DFT results

PtTi$_{13}$O$_{28}$ [C2, no. 5]
functional: r²SCAN+U
unit cell volume (Z = 2): 968.5 Å³

RbCrN$_{2}$ [Fd-3m, no. 227]
functional: r2SCAN
unit cell volume: 531.8 Å³
number of atoms in the cell: 32

HfMoZr$_{4}$N$_{6}$ [Pm, no. 6]
functional: r2SCAN
unit cell volume (12 atoms): 139.8 Å³

Cs2Mg3SnP4 [Cm]
functional: r²SCAN+rVV10
unit cell volume: 552.4 Å³
number of atoms in the cell: 20

NaLaSn$_{2}$S$_{6}$ [P4/mmm, no. 123]
functional: PBEsol
unit cell volume: 243.0 Å³
number of formula units Z: 1

LiTi2Cu4In [R-3m]
functional: r2SCAN
unit cell volume (hexagonal axes): 337.0 Å³
number of atoms in the cell: 24

KZnP [P6$_{3}$/mmc, no. 194]
functional: r²SCAN+rVV10
unit cell volume: 142.4 Å³
number of atoms in the cell: 6

MgZnHgTe$_{3}$ [C222$_{1}$, no. 20]
functional: PBEsol
unit cell volume: 763.0 Å³
number of formula units Z: 4

VMo2N3 [P-6m2]
functional: SevenNet-0 (machine-learned potential)
unit cell volume (6 atoms): 58.61 Å³
volume per atom: 9.768 Å³

Ta$_{2}$V$_{2}$WMo [P4mm, no. 99]
functional: r²SCAN+rVV10
unit cell volume: 93.00 Å³
number of formula units Z: 1

Sc$_{3}$RuAg$_{2}$ [P4/mmm, no. 123]
functional: r2SCAN
unit cell volume (6 atoms): 112.0 Å³

La$_{3}$SbN [Pm-3m, no. 221]
functional: r2SCAN
unit cell volume: 131.0 Å³
number of atoms in the cell: 5
volume per atom: 26.20 Å³

CrPt6Sn [P4/mmm]
functional: rVV10
unit cell volume (Z = 1): 131.7 Å³

Ga2Te5 [I4/m]
functional: r2SCAN
unit cell volume: 459.5 Å³
number of formula units Z: 2

Co$_{2}$O$_{3}$ [R-3, no. 148]
functional: r²SCAN+U
unit cell volume (hexagonal axes): 275.7 Å³
number of formula units Z: 6

BiAsO3 [Cc]
functional: r²SCAN+rVV10
unit cell volume: 320.0 Å³
number of atoms in the cell: 20